rSCAN predicts that BeZnSe₂ [P3m1] has an E_f of -0.85 eV per atom.
PBEsol gives Th₂IrGe₂ [C2/m] an E_f of -0.85 eV per atom.
When Fe2O3 (α, R-3c) is measured, the formation enthalpy is -1.708 eV/atom (298 K). r2SCAN+U gives Fe2O3 [P-3m1] an E_f of -1.64 eV per atom.
As measured, YbS (Fm-3m) has a formation enthalpy of -97.9 kcal/mol (298 K). r2SCAN+rVV10 gives rock-salt ytterbium monosulfide an E_f of -2.51 eV per atom.
PBEsol predicts that double perovskite K₂NaGaF₆ has an E_f of -2.83 eV per atom.
r2SCAN+rVV10 predicts that Cr₂VS₃ [P6₃/mcm] has an E_f of -1.01 eV per atom.
r2SCAN+rVV10 gives CoMn₂O₅(OH) [Pmn2₁] an E_f of -1.73 eV per atom.
r2SCAN gives Ca₂GaSn [Amm2] an E_f of -0.68 eV per atom.